{"formula": "cubic WAl", "sg": "Pm-3m", "xc": "PBEsol", "cell volume (2 atoms) [Å³]": 29.90, "volume per atom [Å³]": 14.95}
{"formula": "orthorhombic Pb2Ge3", "sg": "Imma", "xc": "PBEsol", "cell volume [Å³]": 594.8, "number of atoms in the cell": 20}
{"formula": "monoclinic Ba2Se3S", "sg": "Pc", "xc": "LDA", "cell volume (12 atoms) [Å³]": 358.6, "volume per atom [Å³]": 29.88}
{"formula": "KPu2F6", "sg": "I4/mmm", "xc": "r2SCAN+U", "cell volume [Å³]": 304.0, "number of atoms in the cell": 18}
{"formula": "GaSBr", "sg": "Pmmn", "xc": "revPBE+D3", "cell volume [Å³]": 139.2, "number of atoms in the cell": 6}
{"formula": "La", "sg": "Im-3m", "xc": "r²SCAN", "cell volume [Å³]": 77.09, "number of atoms in the cell": 2}
{"formula": "hexagonal FeCuSi", "sg": "P6_3/mmc", "xc": "rev-vdW-DF2", "remark": "not the ground state", "cell volume [Å³]": 68.15, "number of atoms in the cell": 6, "volume per atom [Å³]": 11.36}
{"formula": "tetragonal TiNi4Al5", "sg": "P4/mmm", "xc": "MEAM (force field)", "remark": "doubtful: it relaxed to a cell whose proportions differ from the given one's by over 8%", "cell volume (10 atoms) [Å³]": 129.5}
{"formula": "monoclinic LiCa3AlAs2S2", "sg": "P2/m", "xc": "r2SCAN+rVV10", "cell volume [Å³]": 390.8, "number of formula units Z": 2, "volume per atom [Å³]": 21.71}
{"formula": "tetragonal IrCu8", "sg": "I4/mmm", "xc": "PET-MAD-S 1.6 (machine-learned potential)", "cell volume (Z = 2) [Å³]": 213.0, "volume per atom [Å³]": 11.84}
{"formula": "hexagonal BaNbW2N6", "sg": "P6_3/mcm", "xc": "r²SCAN", "cell volume (Z = 2) [Å³]": 311.6}
{"formula": "monoclinic Mo4SSe7", "sg": "Pm", "xc": "PBE+D3(BJ)", "cell volume (12 atoms) [Å³]": 233.2}
{"formula": "Sr4Rh4PbSi3", "sg": "I4mm", "xc": "PBEsol", "cell volume [Å³]": 572.1, "number of formula units Z": 2}
{"formula": "tetragonal Nb3Cu2", "sg": "I4/mmm", "xc": "PBEsol", "remark": "doubtful: it relaxed to a cell whose proportions differ from the given one's by over 8%", "cell volume [Å³]": 153.0, "number of atoms in the cell": 10}
{"formula": "orthorhombic Cu2NiTeO6", "sg": "Ibca", "xc": "r2SCAN+U", "cell volume [Å³]": 871.2, "number of formula units Z": 8}
{"formula": "monoclinic Y2Si2O7", "sg": "C2/c", "xc": "r2SCAN+rVV10", "cell volume (88 atoms) [Å³]": 1074}